Simulation summary

rhombohedral yttrium scandium gallium oxide Y2ScGaO6 (R-3, no. 148) by PBEsol -> unit cell volume (hexagonal axes) 354.4 Å³, number of atoms in the cell 30